Computed values

[r²SCAN] Mg₂ZnSeS₂ [Cmc2₁, #36]: index of refraction for a-polarized light = 2.092, nb = 2.100, n (E ∥ c) = 2.131
[r²SCAN] Mg5Te4S [I-4m2]: no = 2.194, n (E ∥ c) = 2.208
[r2SCAN and r2SCAN+rVV10] Cd2TeS [I-42d]: no = 2.564, n (E ∥ c) = 2.583
[r²SCAN] HgZnS₂ [Pmn2₁, #31]: index of refraction for a-polarized light = 2.635, nb = 2.713, n (E ∥ c) = 2.642
[r²SCAN] SnNb₂O₆ [R3m, #160]: no = 2.348, n (E ∥ c) = 2.331
[r2SCAN and r2SCAN+rVV10] MgAl₂Te₄ [I4̄2m, #121]: no = 2.554, n (E ∥ c) = 2.478
[r2SCAN and r2SCAN+rVV10] DyAgTe₂ [P4̄2₁m, #113]: no = 3.196, n (E ∥ c) = 3.062
[r²SCAN] CoAl₃O₆ [R3, #146]: no = 2.037, n (E ∥ c) = 2.034
[r2SCAN and r2SCAN+rVV10] Ca2MgBiSb [Cmc21]: index of refraction for a-polarized light = 3.213, nb = 3.241, n (E ∥ c) = 3.182
[r²SCAN] ScInSe₃ [Cmc2₁, #36]: index of refraction for a-polarized light = 3.046, nb = 2.472, n (E ∥ c) = 2.994